Simulation summary

CaLiP (P63/mmc) was studied in HSE06, where its calculated band gap Eg equals 1.81 eV.
Within PBEsol, InGa4P2Sb3 (R3m) (at 4 GPa) is found to have a lowest optical-branch frequency at the BZ center (negative for an imaginary mode) of 30.31 cm⁻¹.
Within r2SCAN, Cu migration by the interstitial mechanism in TiO2 (rutile, charge +2, unpaired electrons: 1) (remark: this method missed its lab check) is found to have an E_mig for diffusion along [0 0 1] of 0.30 eV.
Within r2SCAN with HSE06 band edges, a substitutional phosphorus impurity at the silicon site (P_Si) in Ba3CaSi2 (Ibam) (optimal growth conditions for forming the defect) (remark: further charges may be stable) is found to have an energy of formation for net charge +1 with the electron chemical potential at the VBM of -0.18 eV and an energy of formation for net charge 0 with the electron chemical potential at the VBM of 0.16 eV.